Tm5Sb3 (P6_3/mcm, No. 193) was studied in r2SCAN+rVV10, where its worst-axis ρ_0λ equals 31.0 ×10⁻¹⁶ Ω m² and its current spin polarisation P equals 11 %.
Rh2Ni8Ge (C2/m, No. 12) was studied in r2SCAN, where its worst-axis ρ_0λ equals 13.0 ×10⁻¹⁶ Ω m² and its current spin polarisation P equals 52 %.
Within r2SCAN, CoMn3 (I4/mmm, No. 139) is found to have a worst-axis ρ_0λ of 36.5 ×10⁻¹⁶ Ω m² and a current spin polarisation P of 70 %.
Within r2SCAN, InRuY2 (P4/mmm, No. 123) is found to have a worst-axis ρ_0λ of 21.2 ×10⁻¹⁶ Ω m².
Within r2SCAN, AgNiSc3 (Fmmm, No. 69) is found to have a worst-axis ρ_0λ of 26.2 ×10⁻¹⁶ Ω m².
Pu4C2Cl5 (Immm, No. 71) was studied in r2SCAN, where its worst-axis ρ_0λ equals 879 ×10⁻¹⁶ Ω m² and its current spin polarisation P equals -46 %.
Within r2SCAN, Ti6PdSb2 (P-62m) is found to have a worst-axis ρ_0λ of 66.4 ×10⁻¹⁶ Ω m².
CoTe2I (P-1, No. 2) was studied in r2SCAN+rVV10, where its worst-axis ρ_0λ equals 92.7 ×10⁻¹⁶ Ω m².